Computed values

When Cr3Te4 (space group R-3) (on the lattice of Cr3Se4) is calculated with PBEsol+DMFT, the Sommerfeld constant is 11.753 mJ/(mol K²).

We ran PBEsol+DMFT on NiPd (space group R-3m) and found that its Sommerfeld constant is 39.20 mJ/(mol K²).

We ran r2SCAN meta-GGA on the La-Sc-In compound La5ScIn6 (space group #71) and found that its energy above hull (E_hull) is 36 meV atom⁻¹, its atomization energy per atom is 3.78 eV atom⁻¹, its DOS at EF is 0.49 per eV per atom, its bare electronic specific heat coefficient γ is 13.8 mJ/(mol K²) and its density is 6.73 g cm⁻³.

When Ti2MnFePt2Ga2 (space group P-4m2) is calculated with r2SCAN meta-GGA, the energy above hull (E_hull) is 88 meV atom⁻¹, the atomization energy per atom is 4.90 eV atom⁻¹, the DOS at EF is 0.60 per eV per atom, the bare electronic specific heat coefficient γ is 11.44 mJ/(mol K²), the density is 10.58 g cm⁻³ and the E_form (SOC) is -0.606 eV atom⁻¹.

We ran PBEsol+DMFT on Ti2AlCN2 (space group #107) (under 8 GPa pressure) and found that its Sommerfeld constant is 3.828 mJ/(mol K²).

We ran r2SCAN meta-GGA on ZrCu2Zn (space group F-43m) and found that its energy above hull (E_hull) is 80 meV atom⁻¹, its atomization energy per atom is 3.91 eV atom⁻¹, its DOS at EF is 0.34 per eV per atom, its bare electronic specific heat coefficient γ is 3.24 mJ/(mol K²) and its density is 8.05 g cm⁻³.

When La3Mg2Pt2AuIn (space group Amm2) is calculated with r2SCAN meta-GGA, the energy above hull (E_hull) is 0.0 meV atom⁻¹, the atomization energy per atom is 4.53 eV atom⁻¹, the DOS at EF is 0.71 per eV per atom, the bare electronic specific heat coefficient γ is 15.12 mJ/(mol K²), the density is 8.91 g cm⁻³ and the E_form (SOC) is -0.929 eV atom⁻¹.

We ran DFT (PBEsol) on the calcium mercury fluoride CaHgF4 (space group #123) and found that its average linear thermal expansion coefficient at 300 K is 20.49 ppm/°C, its macroscopic Grüneisen parameter at 300 K is 2.113, its Cp(300 K) is 140.88 J/(mol K) and its third-law entropy at 298.15 K is 172.02 J/(mol K).

When Ga3NPAs (space group #44) is calculated with DFT (PBEsol), the lowest ω_opt(Γ) (< 0 if imaginary) is 71.66 cm^-1, the average linear thermal expansion coefficient at 300 K is 5.837 ppm/°C, the macroscopic Grüneisen parameter at 300 K is 0.829, the Cp(300 K) is 130.98 J/(mol K) and the third-law entropy at 298.15 K is 161.28 J/(mol K).

When CuMn7(PO4)12 (space group P1) is calculated with r2SCAN+U, the energy above hull (E_hull) is 116 meV atom⁻¹, the DOS at EF is 0.29 per eV per atom, the bare electronic specific heat coefficient γ is 46.9 mJ/(mol K²) and the density is 3.39 g cm⁻³.

When VS2 (space group P42/mnm) is calculated with PBEsol+DMFT, the Sommerfeld constant is 8.763 mJ/(mol K²).

We ran r2SCAN meta-GGA on the Ca-Pd-Cu-Al compound Ca2Pd3CuAl4 (space group #115) and found that its energy above hull (E_hull) is 52 meV atom⁻¹, its atomization energy per atom is 4.14 eV atom⁻¹, its DOS at EF is 0.46 per eV per atom, its bare electronic specific heat coefficient γ is 10.9 mJ/(mol K²) and its density is 5.07 g cm⁻³.

We ran r2SCAN, quasi-harmonic to first order, at constant pressure, with the electrons' part, if any on the Cu-Cd-Sn compound Cu13Cd2Sn3 (space group #119) and found that its CP (r²SCAN, T = 300 K) is 455 J/(mol K).

When Eu2RhPdGa4 (space group Amm2) is calculated with r2SCAN meta-GGA, the energy above hull (E_hull) is 36 meV atom⁻¹, the atomization energy per atom is 3.86 eV atom⁻¹, the DOS at EF is 0.76 per eV per atom, the bare electronic specific heat coefficient γ is 14.40 mJ/(mol K²) and the density is 8.18 g cm⁻³.

When the manganese vanadium oxide Mn6VO12 (space group #148) is calculated with r2SCAN+U, the energy above hull (E_hull) is 92 meV atom⁻¹, the DOS at EF is 0.30 per eV per atom, the bare electronic specific heat coefficient γ is 13.3 mJ/(mol K²) and the density is 5.06 g cm⁻³.

We ran r2SCAN+rVV10 on Rb12PuO7 (space group R-3) and found that its energy above hull (E_hull) is 23 meV atom⁻¹, its atomization energy per atom is 3.11 eV atom⁻¹, its DOS at EF is 0.10 per eV per atom, its bare electronic specific heat coefficient γ is 4.6 mJ/(mol K²), its density is 2.91 g cm⁻³ and its E_form (SOC) is -1.451 eV atom⁻¹.